Within r2SCAN, Br3CsZn in R3m is found to have a unit cell volume (hexagonal axes) of 544.2 Å³ and a number of atoms in the cell of 15.
Within MACE-MPA-0 (machine-learned potential), HfZrMoN3 in I4mm is found to have a unit cell volume of 138.1 Å³ and a number of formula units Z of 2.
Ta2WGeSi5 in C2 was studied in PBEsol, where its conventional cell volume (18 atoms) equals 256.0 Å³.
Within r2SCAN, ordered Ba1.5Sr1.5LuIrO6 in R32 is found to have a unit cell volume (hexagonal axes, 66 atoms) of 1001 Å³ and a volume per atom of 15.16 Å³.